DFT results

Q: What does r2SCAN+D3(BJ) give for IrSeBr in Pmmn?
A: The volume of the conventional unit cell is 139.5 Å³ and the number of formula units Z is 2.

Task: estimate the rigid-ion Morse (force field) result for alpha-quartz GeO2 in P3221.
Answer: unit-cell volume (Z = 3) 149.6 Å³ and volume per atom 16.62 Å³

Task: estimate the r2SCAN+rVV10 result for La2SrSe4 in I-42d.
Answer: volume of the conventional unit cell 758.0 Å³, number of atoms in the cell 28 and volume per atom 27.07 Å³

Q: What does r2SCAN+rVV10 give for neodymium scandium oxide in Pnma?
A: The unit cell volume is 257.4 Å³, the number of atoms in the cell is 20 and the volume per atom is 12.87 Å³.

Q: What does r2SCAN meta-GGA give for WZrGe in P4/nmm?
A: The conventional cell volume is 106.5 Å³ and the number of atoms in the cell is 6.

Q: What does r2SCAN+rVV10 give for La7TeI12 in R-3?
A: The unit cell volume (hexagonal axes) is 2455 Å³ and the number of formula units Z is 3.

Q: What does CHGNet 0.3.0+D3(BJ) (machine-learned potential) give for ZnN6 in P2_1/c?
A: The unit-cell volume (Z = 4) is 357.1 Å³.

Q: What does DFT (PBEsol) give for YIn2ScN4 in Pm?
A: The cell volume V is 124.7 Å³, the number of formula units Z is 1 and the volume per atom is 15.58 Å³.